DFT results

Compound, Symmetry, Method, Result
Au4Al, Cmmm, HSE06, unit cell volume (Z = 2) 182.0 Å³
GaAuPd2O5, Amm2, r²SCAN, unit-cell volume 1391 Å³; number of atoms in the cell 108
CoCrCaC2, I-4m2, PBEsol, unit cell volume 119.7 Å³; number of formula units Z 2
TiRuCoGa, F-43m, r²SCAN, unit-cell volume 207.6 Å³; number of formula units Z 4
Sn2PtCuSr, I-4m2, r²SCAN, cell volume (10 atoms) 232.9 Å³; volume per atom 23.29 Å³
NbW2CN2, Pm, PET-OMat-S (machine-learned potential), unit cell volume (Z = 1) 68.03 Å³
Hg2Ca3AsP3, Cm, LDA, cell volume V 383.4 Å³; number of atoms in the cell 18
Pd4Sr3Sb4, Immm, r²SCAN, unit cell volume 524.7 Å³; number of atoms in the cell 22; volume per atom 23.85 Å³